Simulation summary

rhombohedral Li2ScIO6 (space group R3), interstitial O (O_i)
functional: DFT-HSE06
remark: further charges may be stable
(2+/0) charge transition level above the VBM: 1.43 eV
(2+/0) charge transition level below the CBM: 3.24 eV
(0/2−) charge transition level above the VBM: 3.64 eV
(0/2−) charge transition level below the CBM: 1.02 eV